{"formula": "CdAg2GeTe2Se2", "sg": "C2, monoclinic", "xc": "r2SCAN+rVV10", "cell volume V (16 atoms) [Å³]": 457.6}
{"formula": "scandium tantalum oxide Sc4Ta2O11", "sg": "P-1, triclinic", "xc": "SevenNet-l3i5 (machine-learned potential)", "unit-cell volume [Å³]": 388.2, "number of formula units Z": 2}
{"formula": "In2PN", "sg": "Pmc21, orthorhombic", "xc": "r2SCAN meta-GGA", "unit cell volume (8 atoms) [Å³]": 161.4, "volume per atom [Å³]": 20.18}
{"formula": "TiSiC2", "sg": "P3m1, trigonal", "xc": "RPBE", "cell volume V (12 atoms) [Å³]": 144.6}
{"formula": "Al3InP2AsSb", "sg": "Pm", "xc": "DFT (PBEsol)", "volume of the conventional unit cell (8 atoms) [Å³]": 194.5, "volume per atom [Å³]": 24.32}
{"formula": "potassium rhodium zinc hydride KRhZnH6", "sg": "P312, trigonal", "xc": "r2SCAN meta-GGA", "cell volume V [Å³]": 105.8, "number of atoms in the cell": 9}
{"formula": "tantalum platinum telluride TaPtTe3", "sg": "R-3m, rhombohedral", "xc": "r2SCAN+rVV10", "cell volume V (hexagonal axes, 30 atoms) [Å³]": 776.4}
{"formula": "rock-salt SrS", "sg": "Fm-3m", "xc": "r2SCAN meta-GGA", "volume of the unit cell [Å³]": 220.7, "number of formula units Z": 4, "volume per atom [Å³]": 27.59}